We ran DFT (PBEsol) on PtB [I41/amd] and found that its volume of the unit cell (16 atoms) is 170.9 Å³.
We ran DFT (PBEsol) on Pt10PdAu [C2/m, monoclinic] and found that its volume of the unit cell is 363.3 Å³ and its number of atoms in the cell is 24.